Computed values

- FeSc₂O₅H (space group Cc): r²SCAN maximum atomic magnetic moment μ_max 3.78 μ_B, net magnetization 0.00 T, E(lowest non-FM order) − E(FM) -112 meV per magnetic atom
- In₂Eu₃P₄ (space group Pnnm): r²SCAN+rVV10 maximum atomic magnetic moment μ_max 6.80 μ_B, net magnetization 1.10 T, absolute spin polarisation at the Fermi level 71 %, E(lowest non-FM order) − E(FM) 11 meV per magnetic atom